triclinic ZnVSiO₅ in P-1 / r²SCAN+U / electrons per atom (filled shells, O 2p) 5.1 / band centre from the valence band top (filled shells, O 2p) -3.87 eV
Pt14CuIn in Amm2 / r²SCAN / electrons per atom (filled shells, In 5p) 2.2 / band centre from the Fermi level (filled shells, In 5p) -4.84 eV
orthorhombic Ni₅RhPt₆ in Immm / r²SCAN / electrons per atom (filled shells, Ni 3d) 8.7 / band centre from the Fermi level (filled shells, Ni 3d) -2.09 eV / electrons per atom (filled shells, Rh 4d) 8.2 / band centre from the Fermi level (filled shells, Rh 4d) -2.83 eV / electrons per atom (filled shells, Pt 5d) 9.0 / band centre from the Fermi level (filled shells, Pt 5d) -3.72 eV
orthorhombic Ag₅Zn₆Al in Immm / r²SCAN / electrons per atom (filled shells, Ag 4d) 9.8 / band centre from the Fermi level (filled shells, Ag 4d) -5.56 eV / electrons per atom (filled shells, Zn 3d) 10 / band centre from the Fermi level (filled shells, Zn 3d) -7.97 eV / electrons per atom (filled shells, Al 3p) 3.3 / band centre from the Fermi level (filled shells, Al 3p) -3.97 eV
monoclinic Sc₆PdZn₃ in P2₁/m / r²SCAN / electrons per atom (filled shells, Sc 3d) 2.0 / band centre from the Fermi level (filled shells, Sc 3d) -1.47 eV / electrons per atom (filled shells, Pd 4d) 9.2 / band centre from the Fermi level (filled shells, Pd 4d) -3.81 eV / electrons per atom (filled shells, Zn 3d) 9.9 / band centre from the Fermi level (filled shells, Zn 3d) -7.18 eV
monoclinic Ba₂SrSnSe₄ in P2/m / r²SCAN+rVV10 / electrons per atom (filled shells, Ba 5p) 6.0 / band centre from the valence band top (filled shells, Ba 5p) -12.60 eV / electrons per atom (filled shells, Sn 5s) 1.9 / band centre from the valence band top (filled shells, Sn 5s) -5.22 eV / electrons per atom (filled shells, Sn 5p) 1.7 / electrons per atom (filled shells, Se 4p) 5.2
triclinic LaCuFeO₄(O₂) in P1 / r²SCAN+U / electrons per atom (filled shells, La 5d) 1.1 / band centre from the valence band top (filled shells, La 5d) -2.51 eV / electrons per atom (filled shells, La 4f) 0.2 / band centre from the valence band top (filled shells, La 4f) -1.56 eV / electrons per atom (filled shells, Cu 3d) 9.0 / band centre from the valence band top (filled shells, Cu 3d) -2.90 eV
cubic La₂Rh₆P in Fm-3m / r²SCAN / electrons per atom (filled shells, La 5d) 2.2 / band centre from the Fermi level (filled shells, La 5d) -2.57 eV / electrons per atom (filled shells, La 4f) 0.2 / band centre from the Fermi level (filled shells, La 4f) -1.92 eV / electrons per atom (filled shells, Rh 4d) 8.3 / band centre from the Fermi level (filled shells, Rh 4d) -2.24 eV